Calculated properties

HSE06 gives π-yttrium orthoborate (carriers: electrons) a least vertical distance from the electrons' band to the next, near its edge, in HSE06, up to 5 eV of 0.11 eV.